{"compound": "hexagonal Rb2Se2", "space_group": "P-62m, hexagonal", "method": "HSE06+SOC", "intrinsic Seebeck coefficient at 900 K [μV K⁻¹]": -860}
{"compound": "monoclinic KCrF3", "method": "r²SCAN+U", "calculated bandgap energy [eV]": 2.10}
{"compound": "hexagonal Nb2MoB6", "space_group": "P6/mmm, hexagonal", "method": "r2SCAN", "Im ε_inter at ħω = 3 eV": 7.6, "Im ε_inter at ħω = 5 eV": 9.3}
{"compound": "C13H21NO4S", "space_group": "C2", "method": "r²SCAN+rVV10 shifted to the HSE06 gap", "static refractive index n(0)": 1.64, "high-frequency dielectric constant": 2.70, "real refractive index (589 nm)": 1.66, "long-wavelength birefringence": 0.012, "birefringence at a wavelength of 589 nm": 0.013, "Abbe number (ν_d)": 70}
{"compound": "monoclinic K2Ag2MgBr6", "space_group": "C2/m, monoclinic", "method": "r²SCAN+rVV10 shifted to the HSE06 gap", "direct absorption edge (α = 1 μm⁻¹) [eV]": 3.59, "calculated absorption onset relative to the band gap [eV]": 0.25, "direct absorption edge (α = 10 μm⁻¹) [eV]": 4.52, "direct absorption coefficient at 589 nm [per μm]": 0.00, "η_max of an ideal 0.5 μm thick solar cell (direct transitions only) [%]": 0.8}
{"compound": "tetragonal MgRh3", "space_group": "I4/mmm, tetragonal", "method": "r2SCAN", "plasma energy ħω_p [eV]": 4.58, "root-mean-square Fermi velocity [×10⁵ m/s]": 4.04, "λ × ρ_0 [×10⁻¹⁶ Ω m²]": 10.5, "minimum plasma frequency [eV]": 3.83, "largest principal value of ω_p [eV]": 4.91, "ρλ product along the best axis [×10⁻¹⁶ Ω m²]": 10.2}
{"compound": "tetragonal Mg4Pd3Ga", "space_group": "P4/mmm, tetragonal", "method": "r2SCAN", "DOS at the Fermi level [per eV per atom]": 0.31}
{"compound": "LiW2O4I2Br3", "space_group": "P-1", "system": "temperature: 300", "method": "Boltzmann equation in r²SCAN+rVV10", "r²SCAN+rVV10 κ_l,avg at room temperature [W/mK]": 2.76, "mean relative phonon linewidth at room temperature (BTE, r2SCAN) [%]": 7.20, "wave-like tunneling fraction of the lattice thermal conductivity at room temperature from the Boltzmann transport equation with r2SCAN [%]": 14.00}
{"compound": "orthorhombic NiIr2", "space_group": "Cmcm, orthorhombic", "method": "r2SCAN", "Ni 3d orbital occupancy per atom": 8.8, "centroid of the occupied Ni 3d PDOS (E_F = 0) [eV]": -2.10, "Ir 5d orbital occupancy per atom": 7.9, "centroid of the occupied Ir 5d PDOS (E_F = 0) [eV]": -4.09}
{"compound": "orthorhombic Cu2GeTe3", "space_group": "Imm2, orthorhombic", "method": "r²SCAN+SOC", "remark": "The undoped crystal's own electrons and holes change the coefficient by 10 μV/K or more up to 10²¹ per cm³ at 300 K, up to 10²¹ at 600 K and up to 10²¹ at 900 K, and the second set's often at heavier doping and lower temperature too. Those values, of which some even have their sign reversed, hang on the overlap, and on giving electrons and holes the same relaxation time. r2SCAN can close a real gap", "intrinsic Seebeck coefficient along the a axis at room temperature [μV K⁻¹]": -10, "intrinsic Seebeck coefficient along the a axis at 600 K [μV K⁻¹]": -18, "intrinsic Seebeck coefficient along the a axis at 900 K [μV K⁻¹]": -23, "Seebeck tensor component S_bb at room temperature without doping [μV K⁻¹]": -7, "Seebeck tensor component S_bb at 600 K without doping [μV K⁻¹]": -9, "Seebeck tensor component S_bb at 900 K without doping [μV K⁻¹]": -2}
{"compound": "Rb4HgBi2", "space_group": "R-3m", "method": "r²SCAN+rVV10", "ω_max [cm⁻¹]": 168, "highest LO phonon frequency at Γ [cm⁻¹]": 168, "average phonon frequency [cm⁻¹]": 60, "Debye temperature from the mean phonon frequency [K]": 114, "largest gap in the phonon spectrum [cm⁻¹]": 49, "phonon zero-point energy E_ZP [meV per atom]": 11.1}
{"compound": "tetragonal W2Co4CuNi", "space_group": "P4/nmm, tetragonal", "method": "r2SCAN", "density of states N(E) averaged over approximately E_F ± 0.4 eV [states/eV per atom]": 0.823}